Simulation summary

Q: What does r2SCAN meta-GGA give for Pd8Cu2Ga in No. 12?
A: The optical reflectivity R at 450 nm is 58 %, the optical reflectivity R at 550 nm is 63 %, the optical reflectivity R at 633 nm is 66 % and the optical reflectivity R at 650 nm is 66 %.

Q: What does r2SCAN meta-GGA give for Mg3Ga8 in No. 12?
A: The optical reflectivity R at 450 nm is 82 %, the optical reflectivity R at 550 nm is 82 %, the optical reflectivity R at 633 nm is 82 % and the optical reflectivity R at 650 nm is 82 %.

Task: estimate the r2SCAN meta-GGA result for Ca8Rh3Ag2 in No. 65.
Answer: optical reflectivity R at 450 nm 51 %, optical reflectivity R at 550 nm 59 %, optical reflectivity R at 633 nm 63 % and optical reflectivity R at 650 nm 63 %

Task: estimate the r2SCAN meta-GGA result for PdCuAg4 in C2/m.
Answer: optical reflectivity R at 450 nm 52 %, optical reflectivity R at 550 nm 62 %, optical reflectivity R at 633 nm 67 % and optical reflectivity R at 650 nm 68 %

Q: What does r2SCAN meta-GGA give for La3Rh4Sb4 in Immm?
A: The optical reflectivity R at 450 nm is 48 %, the optical reflectivity R at 550 nm is 45 %, the optical reflectivity R at 633 nm is 50 % and the optical reflectivity R at 650 nm is 49 %.

Q: What does r2SCAN meta-GGA give for Li2HfAl9 in No. 123?
A: The optical reflectivity R at 450 nm is 71 %, the optical reflectivity R at 550 nm is 70 %, the optical reflectivity R at 633 nm is 68 % and the optical reflectivity R at 650 nm is 68 %.

Q: What does r2SCAN meta-GGA give for Ag3Zn in No. 194?
A: The optical reflectivity R at 450 nm is 80 %, the optical reflectivity R at 550 nm is 92 %, the optical reflectivity R at 633 nm is 92 % and the optical reflectivity R at 650 nm is 92 %.

Q: What does r2SCAN meta-GGA give for Pd2CuZn3Ga3 in No. 189?
A: The optical reflectivity R at 450 nm is 66 %, the optical reflectivity R at 550 nm is 65 %, the optical reflectivity R at 633 nm is 67 % and the optical reflectivity R at 650 nm is 67 %.